Computed values

r²SCAN predicts that As1 Cu2 Si1 Sr1 (space group I4mm, #107) has a r2SCAN square-wire resistivity ρ (w = 8 nm, T = 300 K) of 36.0 uOhm cm.

r²SCAN predicts that Ag2 Ba1 (space group P6/mmm, #191) has a r2SCAN square-wire resistivity ρ (w = 8 nm, T = 300 K) of 29.2 uOhm cm.